Computed values

Compound & Symmetry & Method & Result \\
\hline
lithium cobalt phosphate (LiCoPO4) & Pnma & SevenNet-0 (machine-learned potential) & cell volume 285.1 Å³; number of atoms in the cell 28; volume per atom 10.18 Å³ \\
SrNi2Rh & R-3m & DFT (r2SCAN) & cell volume (hexagonal axes) 231.2 Å³; number of formula units Z 3 \\
C1 Hf2 S2 & I4/mmm & r2SCAN+rVV10 & cell volume (Z = 2) 203.8 Å³ \\
BaPdO3 & P63/mmc & DFT (PBEsol) & cell volume (Z = 2) 144.7 Å³ \\
Mo1 Nb1 Si4 & C2/m & SevenNet-l3i5 (machine-learned potential) & cell volume (12 atoms) 170.8 Å³; volume per atom 14.23 Å³ \\
B1 N4 Sc3 & Imm2 & PET-MAD-S 1.6 (machine-learned potential) & cell volume 196.4 Å³; number of formula units Z 2 \\
Mg2Pd2Al & I4/mmm & DFT (r2SCAN) & cell volume 164.5 Å³; number of atoms in the cell 10 \\
Mn3 Pd12 Si1 & P4/mmm & DFT (r2SCAN) & cell volume 234.7 Å³; number of atoms in the cell 16; volume per atom 14.67 Å³ \\
Ag2 Mg1 Se4 Ti1 & I-4 & PET-OMat-S (machine-learned potential) & cell volume 426.9 Å³; number of atoms in the cell 16 \\
alpha-cristobalite silica & P41212 & DFT (PBEsol) & cell volume (Z = 4) 179.2 Å³ \\
ordered Zn2.5Cd0.5BPO7 & P1 & SevenNet-l3i5 (machine-learned potential) & cell volume 284.2 Å³; number of atoms in the cell 24 \\
Nb2B & R-3m & r2SCAN+rVV10+SOC & cell volume (hexagonal axes, 18 atoms) 255.0 Å³ \\
Al4 Ca2 S7 Se1 & Pm & DFT (PBEsol) & cell volume 302.7 Å³; number of formula units Z 1 \\
Al4 Au1 Ge2 Nd1 & R-3m & DFT (PBE) & cell volume (hexagonal axes) 500.1 Å³; number of formula units Z 3 \\
Ag2 Hf1 & P6/mmm & rSCAN & cell volume (3 atoms) 54.97 Å³; volume per atom 18.32 Å³ \\
Al1 Ba1 Ge1 Hg2 & C2 & PET-OMat-S (machine-learned potential) & cell volume 264.3 Å³; number of formula units Z 2 \\
Al1 Y2 Zn6 & C2/m & DFT (r2SCAN) & cell volume 320.2 Å³; number of formula units Z 2 \\
Cs2 Ni1 O2 & I4/mmm & DFT (r2SCAN) & cell volume (10 atoms) 262.7 Å³ \\
Ba3 Br1 Eu2 O5 & Pmmm & r2SCAN+rVV10 & cell volume (Z = 2) 488.4 Å³; volume per atom 22.20 Å³ \\
As3 Cs3 Ni2 O10 & P1 & r2SCAN+U & cell volume 655.2 Å³; number of atoms in the cell 36 \\
Ba1 Ga2 Se2 Te2 & Cccm & DFT (r2SCAN) & cell volume (28 atoms) 925.8 Å³ \\
ZrSe2 & P42/nmc & DFT (r2SCAN) & cell volume (Z = 2) 144.8 Å³ \\
Ir1 Ni1 Zr1 & P63/mmc & DFT (r2SCAN) & cell volume 89.76 Å³; number of formula units Z 2 \\
As13 Zr12 & P-3m1 & DFT (r2SCAN) & cell volume 523.5 Å³; number of atoms in the cell 25 \\
Cr1 Ta2 Ti1 & P4/mmm & MS0 & cell volume (Z = 1) 63.58 Å³; volume per atom 15.89 Å³ \\
Ge1 O6 Si2 & C2 & rigid-ion Morse (force field) & cell volume 247.3 Å³; number of atoms in the cell 18 \\
CsTlMoBr6 & P-31c & r2SCAN+U+rVV10 & cell volume 717.3 Å³; number of formula units Z 2; volume per atom 39.85 Å³ \\
Au1 Ni4 Sc1 & F-43m & rev-vdW-DF2 & cell volume 310.5 Å³; number of atoms in the cell 24 \\
Cd1 S2 Sn1 & P4mm & rev-vdW-DF2 & cell volume 97.83 Å³; number of formula units Z 1 \\
Cu2RhTi2Al & I4/mmm & DFT (r2SCAN) & cell volume (Z = 4) 334.5 Å³ \\
Al7 O48 Rh1 W12 & P1 & DFT (r2SCAN) & cell volume 1053 Å³; number of atoms in the cell 68 \\
rutile-type rhenium dioxide & - & DFT (r2SCAN) & cell volume (Z = 2) 64.68 Å³ \\